Computed values

| formula | symmetry | system | theory | remark | result |
|---|---|---|---|---|---|
| corundum (Al$_{2}$O$_{3}$) | - | C–C defect pair (C$_\text{O}$–C$_\text{O}$) | PBE0 | C_O–C_O(-4) may not be converged; a level of C_O–C_O may be missing | transition level above valence band (-2/-4) 6.46 eV |
| chalcopyrite AgGaSe2 | I-42d | Ga on Ag's site | DFT-HSE06 | further charges may be stable | transition level above valence band (+2/+1) 1.09 eV; transition level below conduction band (+2/+1) 0.35 eV; transition level above valence band (+1/0) 1.10 eV; transition level below conduction band (+1/0) 0.34 eV |
| HfO2 | Pca21 | interstitial H | DFT-r2SCAN | - | transition level above valence band (+1/-1) 3.23 eV |
| WMoSe4 | P-6m2 | Se vacancy, site 2g at 0 0 0.37 | DD-RSH-CAM | - | transition level above valence band (0/-1) 0.82 eV; transition level below conduction band (0/-1) 0.58 eV |
| MgCd2ZnTe4 | I-4 | Cd vacancy, site 2c at 0 0.5 0.25 | r2SCAN+rVV10 with HSE06 band edges | further charges may be stable | transition level above valence band (-1/-2) 0.92 eV; transition level below conduction band (-1/-2) 1.22 eV |
| orthorhombic ScTaO$_{4}$ (scandium tantalum oxide) | Pnc2, no. 30 | Ta self-interstitial | DFT-HSE06 | - | transition level above valence band (+5/+4) 3.46 eV; transition level below conduction band (+5/+4) 1.78 eV; transition level above valence band (+4/+3) 3.52 eV; transition level below conduction band (+4/+3) 1.72 eV; transition level above valence band (+3/+2) 4.02 eV; transition level below conduction band (+3/+2) 1.22 eV |
| 2H-AlN | - | S–Y defect pair (S$_\text{N}$–Y$_\text{Al}$) | DFT-HSE06 | - | transition level above valence band (+1/0) 5.06 eV; transition level below conduction band (+1/0) 0.54 eV |